DFT results

compound & system & theory & remark & PL band width W(300 K) for hole capture by the +1 state [eV] \\
\hline
cubic barium yttrium tantalate & point defect Ta_Y & r2SCAN with HSE06 band edges & The perfect crystal gains by a distortion that a defect or a carrier set off in another calculation, so it is probably unstable at 0 K, and these numbers are for the undistorted form & 0.72 \\